With PBEsol+DMFT, we obtain for Fe<sub>2</sub>PdMn<sub>6</sub> (C2/m) (remark: not the ground state) a largest local d moment surviving at long times in the paramagnet of 1.759 μB, a largest instantaneous d-shell magnetic moment of 2.631 μB and a mass enhancement factor of 2.572.
Calculations on Mn<sub>3</sub>FeAl<sub>4</sub> (P4/mmm) with PBEsol+DMFT yield a largest local d moment surviving at long times in the paramagnet of 2.096 μB and a largest instantaneous d-shell magnetic moment of 2.648 μB.